Simulation summary

MAX-phase Ti<sub>2</sub>AlN by DFT (r2SCAN) => W<sub>adh</sub> with Mg(0001) (DFT, r²SCAN) 2.92 J/m²